1. CaRuO4 [Pbcn]: r2SCAN cell volume V 315.6 Å³, number of formula units Z 4
2. BMg7 [I4/mmm, tetragonal]: r2SCAN volume of the conventional unit cell (16 atoms) 333.6 Å³
3. AsNi2Sc5 [I4/mcm, tetragonal]: r2SCAN cell volume (Z = 4) 594.6 Å³, volume per atom 18.58 Å³
4. MgO32Sn4Sr23 [Cmmm, orthorhombic]: r2SCANh unit cell volume 2036 Å³, number of formula units Z 2, volume per atom 16.97 Å³
5. Co5Eu [Pnma, orthorhombic]: r2SCAN cell volume V (24 atoms) 358.3 Å³
6. AuBa2RhSr2 [P-4m2, tetragonal]: PBEsol cell volume 212.3 Å³, number of atoms in the cell 6
7. FrTe8Y5 [C2/m, monoclinic]: r2SCAN+rVV10 unit cell volume 1028 Å³, number of atoms in the cell 28, volume per atom 36.71 Å³
8. bismuth vanadate [C2/c, monoclinic]: r2SCAN volume of the unit cell 589.0 Å³, number of atoms in the cell 48
9. Ba2GaGe [Amm2, orthorhombic]: r2SCAN+rVV10 unit cell volume (Z = 2) 268.5 Å³, volume per atom 33.56 Å³
10. Zr2As [I4/mmm]: r2SCAN+rVV10 conventional cell volume 234.6 Å³, number of formula units Z 4
11. AlLiO4Ti [Pmc2_1, orthorhombic]: r2SCAN+rVV10 unit cell volume 131.3 Å³, number of formula units Z 2
12. Au2BLaZn2 [P4/mmm, tetragonal]: HSE12s cell volume 110.3 Å³, number of formula units Z 1
13. Ag3Ge3Sc2 [P4/mmm, tetragonal]: r2SCAN cell volume (8 atoms) 144.5 Å³
14. Al8Cu4Pr [I4/mmm, tetragonal]: r2SCAN cell volume (26 atoms) 398.3 Å³
15. Br2FrK [R-3m, rhombohedral]: r2SCAN+D3(BJ) unit cell volume (hexagonal axes, 12 atoms) 507.4 Å³, volume per atom 42.28 Å³
16. ordered K2S0.5Se0.5 [P4/mmm, tetragonal]: PBEsol unit cell volume 209.3 Å³, number of atoms in the cell 6